Calculated properties

PET-OMat-S (machine-learned potential) gives WTaN2 [#187] a cell volume of 42.77 Å³ and a number of formula units Z of 1.

PBE predicts that Hf5SiN8 [#82] has a cell volume (Z = 2) of 363.7 Å³.

r2SCAN gives CuPtBa2 [#38] a cell volume of 246.0 Å³ and a number of formula units Z of 2.

PBEsol gives Au4MgAs2 [#136] a cell volume of 271.6 Å³ and a number of atoms in the cell of 14.